Computed values

InGa3P2As2 (P-4m2); GFN1-xTB (tight binding); conventional cell volume: 190.3 Å³; number of formula units Z: 1